At the HSE06 level, the barium iridium oxide Ba<sub>2</sub>IrO<sub>4</sub> (I4/mmm) shows a volume of the conventional unit cell of 211.9 Å³, a number of atoms in the cell of 14 and a volume per atom of 15.14 Å³.
According to PBEsol, Ru2GeSi (Fm-3m) has a conventional cell volume of 207.0 Å³ and a number of formula units Z of 4.
At the PBEsol level, half-Heusler TaFeSb (F-43m) shows a volume of the unit cell of 204.1 Å³, a number of atoms in the cell of 12 and a volume per atom of 17.01 Å³.
At the rev-vdW-DF2 level, the nickel cadmium oxide NiCdO<sub>4</sub> (Amm2) shows a unit cell volume (Z = 2) of 128.6 Å³.
According to MACE-MPA-0 (machine-learned potential), ZrMn<sub>2</sub> Laves phase has a unit-cell volume of 174.4 Å³ and a number of formula units Z of 4.
At the PET-OMAD-S (machine-learned potential) level, Mg<sub>2</sub>Cd<sub>2</sub>TeSe<sub>3</sub> (Fmm2) shows a unit-cell volume (32 atoms) of 917.5 Å³.
At the rVV10 level, the palladium zirconium molybdenum selenide PdZrMoSe<sub>6</sub> (Cm) shows a unit cell volume (Z = 2) of 412.2 Å³ and a volume per atom of 22.90 Å³.
According to PET-OMat-S+D3(BJ) (machine-learned potential), the mercury nitride HgN<sub>6</sub> (P2<sub>1</sub>/c) has a unit cell volume (28 atoms) of 478.9 Å³.